With r²SCAN, we obtain for orthorhombic Mg11Ni4In9 [#65] a Vzz(Ni) of 0.75 ×10²¹ V/m², an EFG asymmetry parameter η at the Ni site of 0.27, a modulus of the nickel nuclear quadrupole coupling e²Qq/h of 2.93 MHz and a highest nuclear quadrupole resonance frequency of nickel of 1.48 MHz.

Calculations on MnTi2Te4 [C2/m] with r²SCAN yield a Vzz(Mn) of -1.91 ×10²¹ V/m², an EFG asymmetry parameter η at the Mn site of 0.59, a modulus of the manganese nuclear quadrupole coupling e²Qq/h of 15.3 MHz, a highest nuclear quadrupole resonance frequency of manganese of 4.33 MHz, a Vzz(Ti) of -2.66 ×10²¹ V/m² and an EFG asymmetry parameter η at the Ti site of 0.06.

Calculations on orthorhombic YCu [#63] with r²SCAN yield a Vzz(Y) of 3.24 ×10²¹ V/m², an EFG asymmetry parameter η at the Y site of 0.41, a Vzz(Cu) of -5.17 ×10²¹ V/m², an EFG asymmetry parameter η at the Cu site of 0.18, a modulus of the copper nuclear quadrupole coupling e²Qq/h of 27.5 MHz and a highest nuclear quadrupole resonance frequency of copper of 13.8 MHz.

Calculations on orthorhombic CrRhPt4 [#70] with r²SCAN yield a Vzz(Rh) of 1.40 ×10²¹ V/m² and an EFG asymmetry parameter η at the Rh site of 0.56.

With r2SCAN+U, we obtain for monoclinic Ag3Cr(PO4)2 [#12] a Vzz(Cr) of 0.92 ×10²¹ V/m², an EFG asymmetry parameter η at the Cr site of 0.60, a modulus of the chromium nuclear quadrupole coupling e²Qq/h of 3.32 MHz, a highest nuclear quadrupole resonance frequency of chromium of 1.76 MHz, a Vzz(P) of -0.81 ×10²¹ V/m² and an EFG asymmetry parameter η at the P site of 0.27.

With r²SCAN, we obtain for Fe5Ge [P-3m1] a Vzz(Ge) of -0.18 ×10²¹ V/m², an EFG asymmetry parameter η at the Ge site of 0.00, a modulus of the germanium nuclear quadrupole coupling e²Qq/h of 0.851 MHz and a highest nuclear quadrupole resonance frequency of germanium of 0.142 MHz.

Calculations on hexagonal Tm3Co11B4 [#191] with r²SCAN yield a Vzz(B) of -0.30 ×10²¹ V/m², an EFG asymmetry parameter η at the B site of 0.00, a modulus of the boron nuclear quadrupole coupling e²Qq/h of 0.294 MHz and a highest nuclear quadrupole resonance frequency of boron of 0.147 MHz.

Calculations on monoclinic BiIn3Te6 [#11] with r2SCAN+rVV10 yield a Vzz(Bi) of -31.4 ×10²¹ V/m², an EFG asymmetry parameter η at the Bi site of 0.10, a modulus of the bismuth nuclear quadrupole coupling e²Qq/h of 321 MHz and a highest nuclear quadrupole resonance frequency of bismuth of 53.4 MHz.

With r²SCAN, we obtain for monoclinic YScHf2P4 [#10] a Vzz(Y) of 0.56 ×10²¹ V/m², an EFG asymmetry parameter η at the Y site of 0.57, a Vzz(Sc) of 0.46 ×10²¹ V/m², an EFG asymmetry parameter η at the Sc site of 0.44, a modulus of the scandium nuclear quadrupole coupling e²Qq/h of 2.46 MHz and a highest nuclear quadrupole resonance frequency of scandium of 0.516 MHz.

With r²SCAN, we obtain for monoclinic Y2Co2SnGeC [#8] a Vzz(Sn) of 13.0 ×10²¹ V/m², an EFG asymmetry parameter η at the Sn site of 0.06, a Vzz(Ge) of 10.8 ×10²¹ V/m², an EFG asymmetry parameter η at the Ge site of 0.16, a modulus of the germanium nuclear quadrupole coupling e²Qq/h of 51.4 MHz and a highest nuclear quadrupole resonance frequency of germanium of 8.55 MHz.

Calculations on trigonal Sr2Au7Ga12 [#147] with r²SCAN yield a Vzz(Sr) of -3.36 ×10²¹ V/m², an EFG asymmetry parameter η at the Sr site of 0.00, a modulus of the strontium nuclear quadrupole coupling e²Qq/h of 24.7 MHz and a highest nuclear quadrupole resonance frequency of strontium of 4.12 MHz.

With r²SCAN, we obtain for VFeGaC [P-3m1] a Vzz(Ga) of -10.8 ×10²¹ V/m², an EFG asymmetry parameter η at the Ga site of 0.05, a modulus of the gallium nuclear quadrupole coupling e²Qq/h of 44.7 MHz and a highest nuclear quadrupole resonance frequency of gallium of 22.4 MHz.